Computed values

Free holes in F6HoNaRb2 (I4/m) was studied in r²SCAN + spin-orbit coupling (remark: The holes are so heavy that they may hop rather than move in bands, which the calculation assumes), where its Seebeck coefficient at 600 K (doping 1e+18 per cm³) equals 892 μV/K, its Seebeck coefficient at 600 K (doping 1e+19 per cm³) equals 693 μV/K, its Seebeck coefficient at 600 K (doping 1e+20 per cm³) equals 495 μV/K and its Seebeck coefficient at 600 K (doping 1e+21 per cm³) equals 296 μV/K.
C24H12Cl4FeO10S8 (C2/m) was studied in r²SCAN+rVV10, where its nearest neighbours (H–O) equals 0.99 Å, its nearest neighbours (H–C) equals 1.08 Å, its nearest neighbours (C–O) equals 1.24 Å, its nearest neighbours (C–C) equals 1.34 Å, its nearest neighbours (C–S) equals 1.72 Å and its nearest neighbours (C–Cl) equals 1.73 Å.
AgTe2Y (C2) was studied in r²SCAN+rVV10, where its band centre from the valence band top (filled shells, Te 5p) equals -2.59 eV.
The (100) surface of orthorhombic trichromium dicarbide (outermost layer Cr, subsurface C) was studied in DFT (r2SCAN), where its surface energy equals 2.6 J/m².